DFT results

- Cs2BaGeCl6 in P21/c: r2SCAN+rVV10 cell volume V (Z = 2) 679.4 Å³
- MgZr₁₂Al₃ in P4/mmm: r²SCAN cell volume V 341.1 Å³, number of formula units Z 1
- CaLa₂Au in R-3m: MS-PBEl cell volume V (hexagonal axes) 454.4 Å³, number of atoms in the cell 12
- AuSe₂ in P-3m1: r2SCAN+rVV10 cell volume V (Z = 1) 61.74 Å³
- L12 Co₃Al: GGA-PBEsol cell volume V (4 atoms) 43.98 Å³, volume per atom 11.00 Å³
- Au₂SiS₄ in P2/m: r2SCAN+rVV10 cell volume V (Z = 2) 343.6 Å³, volume per atom 24.54 Å³
- SnHg₂SeTe₂ in P-3m1: r²SCAN cell volume V 166.3 Å³, number of atoms in the cell 6
- β-NbPd₃: r²SCAN cell volume V 366.7 Å³, number of formula units Z 6, volume per atom 15.28 Å³
- CuPt-ordered InGaSb2 in R3m: WC cell volume V (hexagonal axes) 386.2 Å³, number of formula units Z 3, volume per atom 32.19 Å³
- Ca₆Mg₂CuAg₃ in I4mm: BEEF-vdW cell volume V (Z = 2) 668.3 Å³, volume per atom 27.84 Å³
- zincite (ZnO): r2SCAN+D4 cell volume V (Z = 2) 46.82 Å³
- FeB-type LaSi: PET-OMATPES (a learned potential that was trained on r2SCAN), at its own relaxed structure and not DFT's cell volume V 207.0 Å³, number of atoms in the cell 8, volume per atom 25.88 Å³
- Ge3Sn in Cmmm: MACE-MPA-0 (machine-learned potential) cell volume V (8 atoms) 176.8 Å³
- HfZr₂ScGa₄Sb₄ in Imm2: HSE cell volume V 520.2 Å³, number of atoms in the cell 24, volume per atom 21.68 Å³
- ScRuCd₂ in Fm-3m: r2SCAN+SOC cell volume V (16 atoms) 291.0 Å³, volume per atom 18.19 Å³
- YCoC in P4₂/mmc: r²SCAN cell volume V (6 atoms) 91.68 Å³, volume per atom 15.28 Å³
- SrYNO in P4/mmm: TM cell volume V 63.42 Å³, number of atoms in the cell 4
- HfFe₂B₂ in I4/mmm: LDA cell volume V 98.20 Å³, number of formula units Z 2
- Ti₄ON₃ in Pm-3m: r²SCAN cell volume V 76.08 Å³, number of atoms in the cell 8
- zinc-blende GaP in F-43m: GGA-PBEsol cell volume V (Z = 4) 160.6 Å³
- V₂MnSi₆ in C222: r²SCAN cell volume V (Z = 2) 217.8 Å³
- MgCu3P2 in C2/m: r²SCAN cell volume V 339.1 Å³, number of atoms in the cell 24, volume per atom 14.13 Å³
- HfTa₂W₂C₅ in Imm2: GGA-PBEsol cell volume V 217.3 Å³, number of formula units Z 2
- Y₅Cu₄Ga in P4/mmm: r²SCAN cell volume V (10 atoms) 211.9 Å³, volume per atom 21.19 Å³
- Pd₂TeSeS₂ in P2₁: PET-MAD-S 1.6 (machine-learned potential) (remark: doubtful: it relaxed to a cell whose proportions differ from the given one's by over 8%) cell volume V 289.9 Å³, number of formula units Z 2, volume per atom 24.16 Å³
- NbMoS₄ in P-3m1: PBE+D3(BJ) cell volume V 215.1 Å³, number of atoms in the cell 12
- Ba4RhAgZn2 in P-6m2: r2SCAN+rVV10 cell volume V 302.3 Å³, number of formula units Z 1, volume per atom 37.79 Å³
- YSeF in P6₃/mmc: AM05 cell volume V (Z = 2) 107.6 Å³
- ZnTe in F-43m: RPBE cell volume V (8 atoms) 253.5 Å³
- KLaTi₂O₆ in Pmm2: MACE-MPA-0 (machine-learned potential) cell volume V (10 atoms) 122.8 Å³
- HfTi₂Pt in Ama2: GGA-PBEsol cell volume V 266.8 Å³, number of formula units Z 4
- Eu₃GaO in P4/mbm: r²SCAN cell volume V (Z = 2) 243.4 Å³